Calculated properties

At the DFT-r2SCAN level, NaCa3MgFeSi4O14 (space group P1) shows an absorption length at 30.4 nm (TDDFT) of 19.0 nm, an absorption length at 58.4 nm (TDDFT) of 9.3 nm, a TDDFT reflectance at 30.4 nm of 1.16 % and a TDDFT reflectance at 58.4 nm of 7.4 %.